Calculated properties

compound; space group; system; functional; work function [eV]
AcRu4B4 (110) surface; P42/n; terminated at a different atomic plane; DFT (r2SCAN); 2.89